First-principles data

r²SCAN run on ZrMo2O5 in C2/c finished: atomic volume = 11.5 Å3/atom
rev-vdW-DF2 run on 2H-MoSe₂ finished: atomic volume = 20.5 Å3/atom
r²SCAN+rVV10 run on MgAl₂Se₄ (magnesium aluminum selenide) in I4̄ finished: atomic volume = 25.1 Å3/atom
r²SCAN+D3(BJ) run on ScSeCl in Pmmn finished: atomic volume = 24.6 Å3/atom
r²SCAN run on Ra₃RhC₃N₃ in P6₃/m finished: atomic volume = 23.3 Å3/atom
r²SCAN run on Nb-Sn compound Nb₅Sn in Cmmm finished: atomic volume = 18.5 Å3/atom
r²SCAN run on HfCuP₂ (hafnium copper phosphide) in P4/nmm finished: atomic volume = 14.8 Å3/atom
MACE-MPA-0 (machine-learned potential) run on Pt-Mn compound Pt₃Mn₄ in R3, at 10 GPa (remark: not the ground state) finished: atomic volume = 13.6 Å3/atom